DFT results

At the HSE06 level, the (100) surface plane of Mg6HfS8 (space group Fm-3m) (Mg4S4-terminated, with Mg2HfS4 beneath, from the bulk band edges) shows a surface ionization energy of 6.09 eV.
According to HSE06, the (111) surface of Zn2Ti3O8 (space group C2/m) (ending in O over O and Ti, from the bulk band edges) has a surface ionization energy of 8.12 eV.